Calculated properties

[r2SCAN+rVV10] amorphous SiBCaOxNy (Si:B:Ca = 66:21:13, O:N = 84:16) (remark: a learned potential made the glass): volumetric mass density = 2.448 g/cm3, E = 74.691 GPa, cation coordination number (mean) = 4.026, average distance between bonded atoms = 1.760 Å, formation energy per atom = -2.599 eV atom⁻¹
[r2SCAN+rVV10] BiAlO3 (11-20) [R3c] covered by niobium arsenide (103) [I4_1md]: shortest film–substrate distance = 1.86 Å
[DFT-PBEsol] Sc4AgZn2Al (space group C2, #5): calculated bandgap = 0.00 eV
[DFT (r2SCAN)] (0 0 1)-oriented NbV2Ga2 surface (space group C2/m, #12), thickness t = 4.8 Å: surface formation energy = 2.05 J/m²
[GW (G0W0 from r2SCAN)] ordered Hf0.25Zr0.5Ti0.25O2 (space group C222, #21): calculated Eg (direct) = 4.940 eV
[DFT (r2SCAN)] Fe7Ge4 (space group P-6m2, #187): maximum ρλ over the transport axes = 24.4 ×10⁻¹⁶ Ω m², transport spin polarisation = 68 %
[r2SCAN + spin-orbit coupling] Ni6Pt (space group C2/m, #12): μ₀M_spin = 0.72 T
[DFT-PBEsol] NbAgAu3 (space group Cm, #8): DOS near EF (about ±0.4 eV) = 0.762 states/eV per atom, Hill-averaged shear modulus GH = 36.64 GPa, E_VRH = 102.8 GPa, maximum phonon frequency at Γ (simulation cell) = 178.9 cm⁻¹, formation energy referenced to the I4/m phases of NbAu4 and NbAg4 = -33.88 meV atom⁻¹, Poisson's ratio (Hill) = 0.403
[r2SCANh] Zn6STe5 (space group C222, #21): calculated bandgap = 2.23 eV
[r2SCAN with HSE06 band edges] Ba2LaTaO6 (space group P2_1/c, #14), Mg-on-La substitution, optimal growth conditions for forming the defect: formation energy (EF = Eg/2) = 0.25 eV
[DFT (r2SCAN)] amorphous SiO2/largely crystalline HfO2 with an oxide layer of 75% Mg and 25% Ba (remark: a learned potential made the glass): change in threshold voltage = -0.705 V, increase in stack thickness = 1.867 Å, per-cation energy referenced to the corresponding crystalline oxide = -0.422 eV
[DFT (r2SCAN)] ZrAgB (space group R3m, #160): maximum ρλ over the transport axes = 59.9 ×10⁻¹⁶ Ω m²
[hybrid DFT (HSE06)] BaAl(BO3)F2 (space group P-62c, #190), Si-on-B substitution (remark: further charges may be stable): trap level Et − Ev (+/−) = 6.14 eV, trap depth Ec − Et (+/−) = 2.16 eV, trap level Et − Ev (−/3−) = 7.89 eV, trap depth Ec − Et (−/3−) = 0.42 eV
[PET-OMAD-S (machine-learned potential)] Zr2MgIn (space group Cmmm, #65) (remark: without LO-TO splitting): ω_max(Γ) = 274 cm⁻¹
[DD-RSH-CAM] Ba3Sn2O7 (space group Cmmm, #65), (001)-plane biaxial strain: +2%, cell clamped out of plane: calculated Eg (direct) = 4.773 eV
[DFT-PBEsol] Cu3TaSe3Te (space group R3m, #160): εs = 8.4
[WC] Ti2Al2C3 (space group C2/m, #12), strained +4.5% in shear between [001] and [010]: calculated bandgap = 0.00 eV
[r2SCAN+rVV10] Y8CP3Te4 (space group R-3m, #166) (remark: metallic, and in good metals electrons carry most of the heat): B/G ratio = 1.50, longitudinal wave velocity = 5.28 km s⁻¹, vt = 3.14 km s⁻¹, average sound velocity = 3.47 km s⁻¹, Debye temperature (ΘD) = 354 K, minimum lattice thermal conductivity κ_min = 0.75 W/mK
[Boltzmann equation in r2SCAN] Ba3Ir2O9 (space group R-3c, #167): r2SCAN BTE coherent share of κ_lat at 300 K = 11.27 %, r2SCAN Boltzmann-equation mean phonon linewidth relative to frequency at 300 K = 1.95 %
[DFT (r2SCAN)] (10-10)-oriented hexagonal Laves phase HfFe2 surface, outermost layer Hf2Fe, subsurface 2 Fe: sphere-integrated magnetic moment of the topmost iron atoms = 2.93 μ_B, sphere-integrated magnetic moment of the topmost hafnium atoms = 0.53 μ_B
[DFT (r2SCAN)] Pb4Ga4GeS12 (space group P-42_1c, #114): electric field gradient Vzz at Ge = -0.71 ×10²¹ V/m², ηQ(Ge) = 0.00, magnitude of the Ge quadrupole coupling constant = 3.36 MHz, highest Ge NQR frequency = 0.560 MHz
[a dielectric-dependent hybrid + spin-orbit coupling] PbTi0.75Zr0.25O3–Ba0.5Ca0.5Hf0.75Ti0.25O3 heterointerface, pseudomorphic on PbTi0.75Zr0.25O3(001): VBO (PbTi0.75Zr0.25O3 − Ba0.5Ca0.5Hf0.75Ti0.25O3) = 1.349 eV, calculated band gap Eg of PbTi0.75Zr0.25O3 = 2.483 eV, calculated band gap Eg of Ba0.5Ca0.5Hf0.75Ti0.25O3 = 4.691 eV
[r2SCAN+rVV10] C15 RbBi2: average net Bader charge per Rb atom = 0.72 e, average net Bader charge per Bi atom = -0.36 e
[hybrid DFT (HSE06)] CuAl (space group Pm-3m, #221), biaxial ε∥ = +0.8%, (001) plane (remark: doubtful): total energy per atom referenced to zero strain = 0.522 meV atom⁻¹